DFT results

BEEF-vdW gives HoPt₂ (space group Fd3̄m) a unit cell volume of 457.9 Å³ and a number of atoms in the cell of 24.
DFT (r2SCAN) predicts that BaCaCo₂Si₂ (space group P4mm) has a unit cell volume (6 atoms) of 136.1 Å³.
r2SCAN+U gives orthorhombic bixbyite dimanganese trioxide a unit cell volume (80 atoms) of 848.8 Å³.
DFT (PBEsol) predicts that ScFeCr2O6 (space group R3) (remark: not the ground state) has a unit cell volume (hexagonal axes, Z = 3) of 302.4 Å³.
SevenNet-l3i5 (machine-learned potential) predicts that CuH₂KO₂ (space group Amm2) has a unit cell volume of 149.3 Å³ and a number of formula units Z of 2.
DFT-LDA predicts that AlAs₂CuZn (space group Pmmm) has a unit cell volume (5 atoms) of 92.69 Å³ and a volume per atom of 18.54 Å³.
AM05 gives Ge₂HfO₆Ti (space group Fm3̄m) a unit cell volume of 492.2 Å³ and a number of atoms in the cell of 40.
DFT (r2SCAN) predicts that O₅Y₂Zr (space group C2/c) has a unit cell volume of 437.4 Å³ and a number of atoms in the cell of 32.